First-principles data

When Pnma SrNbO3(010)/I4/m Ga2Te5(121) is calculated with r2SCAN+rVV10 (remark: this method failed a lab check: work of separation), the work of separation per unit area is 1.17 J m⁻².